DFT results

* AlCuNiTa (F-43m, cubic): MACE-MPA-0 (machine-learned potential) unit cell volume 217.1 Å³, number of atoms in the cell 16, volume per atom 13.57 Å³
* SnSc2Se4 (Cmcm, orthorhombic): r2SCAN+rVV10 unit cell volume 674.2 Å³, number of formula units Z 4
* GaY3O6 (Cmc21, orthorhombic): PBEsol volume of the unit cell 521.5 Å³, number of atoms in the cell 40
* ZnAl5Ag9 (R3, rhombohedral): r2SCAN+rVV10 volume of the conventional unit cell (hexagonal axes) 792.5 Å³, number of formula units Z 3